Calculated properties

* Sn4Ga2Ba3 (space group C2/m, No. 12): DFT (r2SCAN) ε1 at 633 nm 8.9, absorptive part ε2 of the complex permittivity for 633 nm light 16
* Ag2Y (space group I4/mmm, No. 139): DFT (r2SCAN) ε1 at 633 nm 3.2, absorptive part ε2 of the complex permittivity for 633 nm light 18
* MoTiGe4 (space group C2/m, No. 12): DFT (r2SCAN) ε1 at 633 nm 8.4, absorptive part ε2 of the complex permittivity for 633 nm light 25
* Al4Co2HfSc (space group Amm2, No. 38): DFT (r2SCAN) ε1 at 633 nm 1.8, absorptive part ε2 of the complex permittivity for 633 nm light 20
* Al2SbO6 (space group P4_2/mnm, No. 136): DFT (r2SCAN) ε1 at 633 nm 1.6, absorptive part ε2 of the complex permittivity for 633 nm light 1.5
* SnInF6 (space group Fm-3m, No. 225): DFT (r2SCAN) ε1 at 633 nm 0.33, absorptive part ε2 of the complex permittivity for 633 nm light 1.6
* Ca2Cu2Sn (space group Immm): DFT (r2SCAN) ε1 at 633 nm -13, absorptive part ε2 of the complex permittivity for 633 nm light 21
* InRhHo (space group P-62m, No. 189): DFT (r2SCAN) ε1 at 633 nm -0.18, absorptive part ε2 of the complex permittivity for 633 nm light 13
* La4SrTe5 (space group C2/m, No. 12): r²SCAN+rVV10 ε1 at 633 nm 0.92, absorptive part ε2 of the complex permittivity for 633 nm light 3.8
* ZnRh2Li3 (space group Fddd, No. 70): DFT (r2SCAN) ε1 at 633 nm 3.8, absorptive part ε2 of the complex permittivity for 633 nm light 21
* AuY2B2 (space group Cmmm, No. 65): DFT (r2SCAN) ε1 at 633 nm -3.6, absorptive part ε2 of the complex permittivity for 633 nm light 7.0
* Y2Ni3CuAs4 (space group P-4m2): DFT (r2SCAN) ε1 at 633 nm 3.0, absorptive part ε2 of the complex permittivity for 633 nm light 18
* GaZnAg5 (space group P4/mmm, No. 123): DFT (r2SCAN) ε1 at 633 nm -20, absorptive part ε2 of the complex permittivity for 633 nm light 6.0
* Bi2CuPdBa2 (space group P-6m2, No. 187): r²SCAN+rVV10 ε1 at 633 nm 6.2, absorptive part ε2 of the complex permittivity for 633 nm light 11
* Sr2Ag3Zn4Sn (space group P-4m2): DFT (r2SCAN) ε1 at 633 nm -13, absorptive part ε2 of the complex permittivity for 633 nm light 20
* In2PtYb (space group Cmcm, No. 63): DFT (r2SCAN) ε1 at 633 nm -3.0, absorptive part ε2 of the complex permittivity for 633 nm light 15
* IrRhCrV (space group Pmmm, No. 47): DFT (r2SCAN) ε1 at 633 nm -3.5, absorptive part ε2 of the complex permittivity for 633 nm light 40
* PdRh2Te2 (space group Ibam): DFT (r2SCAN) ε1 at 633 nm -1.7, absorptive part ε2 of the complex permittivity for 633 nm light 23
* Rh6ZnIn5 (space group Cmmm): DFT (r2SCAN) ε1 at 633 nm -0.06, absorptive part ε2 of the complex permittivity for 633 nm light 19
* Sc4GeSe2S (space group P2/m, No. 10): DFT (r2SCAN) ε1 at 633 nm 5.1, absorptive part ε2 of the complex permittivity for 633 nm light 8.4
* Ag2YbSi2 (space group I4/mmm, No. 139): DFT (r2SCAN) ε1 at 633 nm 1.0, absorptive part ε2 of the complex permittivity for 633 nm light 13
* AlLa5Se4 (space group I4/m, No. 87): r²SCAN+rVV10 ε1 at 633 nm 0.51, absorptive part ε2 of the complex permittivity for 633 nm light 7.4
* PdSr4 (space group Pm-3m, No. 221): DFT (r2SCAN) ε1 at 633 nm -8.2, absorptive part ε2 of the complex permittivity for 633 nm light 4.9
* spinel Ni3S4: DFT (r2SCAN) ε1 at 633 nm -5.4, absorptive part ε2 of the complex permittivity for 633 nm light 18